DFT results

Compound, Space group, Functional, Result
HgI₆K₂Pb, "P1, No. 1", r2SCAN+rVV10, mean Bader effective charge QB of K 0.85 e; mean Bader effective charge QB of Pb 0.98 e; mean Bader effective charge QB of Hg 0.50 e; mean Bader effective charge QB of I -0.53 e
Au₃PdSn₄Sr₂, "P-4m2, No. 115", r²SCAN, mean Bader effective charge QB of Sr 1.45 e; mean Bader effective charge QB of Pd -0.72 e; mean Bader effective charge QB of Au -1.09 e; mean Bader effective charge QB of Sn 0.27 e